According to r2SCAN, Np3SrBa2N8 (R3m) has a magnetisation of 0.044 T.
Experiment gives SiAs2 (Pbam) a density of 4.3 g/cm³. According to r2SCAN+rVV10, SiAs2 (Pnma) has an energy above hull of 87 meV/atom, a cohesive energy of 3.66 eV/atom and a density of 4.20 g/cm³.